First-principles data

When 6H-zinc sulphide [P6₃mc] (started as P63mc (form 2)) is calculated with Stillinger-Weber (force field), the total energy with respect to the P63mc structure (form 1) is 0.00 meV per atom.